Simulation summary

r²SCAN+U predicts that Ce2Br2Cl3 (C2/m) has a net magnetic moment μ of 0.00 μ_B/atom.
r²SCAN+rVV10 predicts that ZrSnSe4 (P-3m1) has a net magnetic moment μ of 0.00 μ_B/atom.
r²SCAN+rVV10 predicts that Y2ScTe4 (C2/m) has a net magnetic moment μ of 0.00 μ_B/atom.
r2SCAN predicts that Cs2Na2IrO4 (C2/m) has a net magnetic moment μ of 0.00 μ_B/atom.
r2SCAN gives Nb2VN3 (P-62m) a net magnetic moment μ of 0.00 μ_B/atom.
r2SCAN gives Mn16SiC4 (C2/m) a net magnetic moment μ of 0.00 μ_B/atom.
r²SCAN+rVV10 gives Na2Mo6Se3S3 (P31m) a net magnetic moment μ of 0.00 μ_B/atom.
r²SCAN+rVV10 predicts that MnTi3Se6 (R-3) has a net magnetic moment μ of 0.30 μ_B/atom.
r2SCAN gives Ba2LaHfO6 (C2/m) a net magnetic moment μ of 0.10 μ_B/atom.
BEEF-vdW gives Cu2MnSiS4 (I-42m) a net magnetic moment μ of 0.62 μ_B/atom.
r2SCAN predicts that Eu2SnSeTe2 (Immm) has a net magnetic moment μ of 2.32 μ_B/atom.
optB88-vdW predicts that the (0001) surface of Fe2Ni7 (P-31m) (18.1 Å film) has a net magnetic moment μ of 1.09 μ_B/atom.
r²SCAN+U gives SrFeOsO6 (P312) a net magnetic moment μ of 0.44 μ_B/atom.
r2SCAN predicts that LaC (I4/mmm) has a net magnetic moment μ of 0.48 μ_B/atom.
r2SCAN gives SmMn2 (Cmcm) (remark: 4f moments left out) a net magnetic moment μ of 0.00 μ_B/atom.
r²SCAN+U predicts that Y3Ga3V2O12 (C2/c) has a net magnetic moment μ of 0.00 μ_B/atom.
r2SCAN gives Zr2Zn2Sn (P4/m) a net magnetic moment μ of 0.00 μ_B/atom.
r2SCAN gives LiSi2As3 (Cmc2_1) a net magnetic moment μ of 0.00 μ_B/atom.
r2SCAN predicts that HfMoMn4 (F-43m) has a net magnetic moment μ of 0.00 μ_B/atom.
r2SCAN predicts that Lu3Fe2Si3 (Cmcm) has a net magnetic moment μ of 0.00 μ_B/atom.
r2SCAN gives NdAgO2 (R-3m) (remark: 4f moments left out) a net magnetic moment μ of 0.00 μ_B/atom.
r2SCAN gives GdCrPoO6 (P-31c) a net magnetic moment μ of 0.00 μ_B/atom.
HSE06 gives zircon-type ThGeO4 a net magnetic moment μ of 0.00 μ_B/atom.
r2SCAN gives Ni9Cu3O (P-31m) a net magnetic moment μ of 0.00 μ_B/atom.
HSE12s gives Ti2Co3Al (P4/mmm) (-2.25% (001) biaxial strain) (remark: doubtful) a net magnetic moment μ of 0.46 μ_B/atom.
r2SCAN predicts that GeS2 (Fdd2) has a net magnetic moment μ of 0.00 μ_B/atom.
LDA predicts that RhCo3 (P-6m2) (under uniaxial strain of -0.5% in the [0001] direction) has a net magnetic moment μ of 1.28 μ_B/atom.
r2SCAN gives ThCr2Si2-type LaCo2Si2 a net magnetic moment μ of 0.00 μ_B/atom.
mBEEF predicts that Ti2Cu3 (I4/mmm) (+1% (001) biaxial strain) has a net magnetic moment μ of 0.25 μ_B/atom.
r2SCAN predicts that K2LiRhH6 (Fm-3m) has a net magnetic moment μ of 0.00 μ_B/atom.
r2SCAN gives BaSiAs2S6 (P2_1/c) a net magnetic moment μ of 0.00 μ_B/atom.
r2SCAN predicts that Tl3CuF6 (R-3m) has a net magnetic moment μ of 0.00 μ_B/atom.